SiGe (Ama2, No. 40) | PBE+rVV10L | unit cell volume 347.5 Å³ | number of atoms in the cell 16
manganese tin bromide (Mn3Sn5Br16) (Cm, No. 8) | r2SCAN+U+rVV10 | unit-cell volume 1550 Å³ | number of formula units Z 2
Mg2InPN4 (Pmn21) | DFT-r2SCAN | unit-cell volume (Z = 2) 190.5 Å³ | volume per atom 11.91 Å³
silver fluoride (AgF3) (R-3c, No. 167) | DFT-r2SCAN | cell volume V (hexagonal axes, Z = 6) 364.8 Å³
Ca3Co5Al2Si5 (Pmm2) | DFT-r2SCAN | unit cell volume 233.2 Å³ | number of atoms in the cell 15 | volume per atom 15.55 Å³
yttrium scandium gold silicide (Y3Sc3AuSi2) (P-62m, No. 189) | DFT-PBEsol | unit cell volume (Z = 1) 201.2 Å³ | volume per atom 22.35 Å³
3R-MoS2 (R3m, No. 160) | PBE+D3(BJ) | unit cell volume (hexagonal axes) 154.9 Å³ | number of formula units Z 3
Sc6CP3 (P21/c, No. 14) | DFT-r2SCAN | unit cell volume 363.2 Å³ | number of formula units Z 2